First-principles data

- chalcopyrite LiGaTe₂: PBE0 unit cell volume 477.6 Å³, number of atoms in the cell 16
- CrB-type ZrPd: rVV10 unit cell volume 157.0 Å³, number of atoms in the cell 8
- WMo2VSO7 in Cm: PBE+D3(BJ) unit cell volume (Z = 2) 292.4 Å³, volume per atom 12.18 Å³
- Tm₆AuSiN₂ in #155: r2SCAN unit cell volume (hexagonal axes) 588.9 Å³, number of atoms in the cell 30